Simulation summary

DFT-r2SCAN predicts that Sr₂PtGe₃ in Pmm2, orthorhombic has a formation energy of -0.80 eV per atom.
DFT-r2SCAN predicts that B20 PdGa has an interband ε2 (0.5 eV) of 36, an interband ε2 (0.75 eV) of 48, an interband ε2 (1 eV) of 24, an interband ε2 (1.25 eV) of 20, an interband ε2 (1.5 eV) of 19 and an interband ε2 (2 eV) of 27.
PBEsol+SOC predicts that ordered MnIn₀.₅Ga₀.₅ in P4/mmm, tetragonal has a net magnetic moment of 1.24 μB per atom.
AMSET without the carriers' screening of phonons (r2SCAN's bands fitted to HSE06's, with spin-orbit coupling) predicts that Na₅InS₄ in P2₁/m, monoclinic has a mobility of electrons at 600 K by AMSET of 16 cm²/(V s), a peak power factor with electrons at 600 K by AMSET of 1.7 μW/(cm K²), a Seebeck coefficient with 10¹⁹ electrons per cm³ at 600 K by AMSET of -235 μV/K, a peak figure of merit with electrons at 600 K for an assumed lattice of 0.09, a mobility of electrons at 600 K by AMSET along the second-best axis of 17 cm²/(V s) and a rate at which polar phonons scatter electrons in the pure crystal at 600 K of 329.9 per ps.
r2SCAN+rVV10 predicts that Sr₁₀Bi₄O₃ in I4/mmm, tetragonal has an absorption of a small sphere in water (400 to 700 nm) of 5.1 μm²/μm³ and an absorption of a small sphere in water (700 to 1350 nm) of 16 μm²/μm³.
DFT-r2SCAN gives Y4In3Al in P4/mmm an elastic constant (C11) of 76.7 GPa, an elastic constant (C12) of 55.7 GPa, an elastic constant (C13) of 56.9 GPa, an elastic constant (C33) of 74.3 GPa, an elastic constant (C44) of 53.3 GPa and an elastic constant (C66) of 54.0 GPa.
r2SCAN+rVV10 predicts that C₈H₂O₃Br₂ in P-1, triclinic has a bulk over shear modulus of 2.36, a longitudinal sound speed of 2.90 km/s, a transverse sound speed of 1.51 km/s, a mean sound speed of 1.68 km/s, a Debye temperature of 211 K and a minimum lattice thermal conductivity of 0.58 W/(m K).
RPA+ on r2SCAN's orbitals predicts that sodium diffusing interstitially in cadmium(II) telluride (CdTe) (zinc-blende, q = +1) (remark: this method missed its lab check) has a migration barrier (in all three dimensions) of 0.58 eV.